Calculated properties

crystal & symmetry & system & theory & 300 K lattice-scattering resistivity in the basal plane [μΩ cm] & phonon-induced electrical resistivity in the c direction at 300 K [μΩ cm] & electron-phonon coupling constant λ & 300 K electron mean free path [nm] \\
\hline
D022 VNi$_{3}$ & I4/mmm & - & DFT-PBEsol & 14.13 & 13.53 & 0.190 & 9.264 \\
Cu1 Si1 Sr1 & P4/nmm & fixed SrIrSi cell & DFT-r2SCAN & 31.80 & 77.36 & 0.410 & 5.609 \\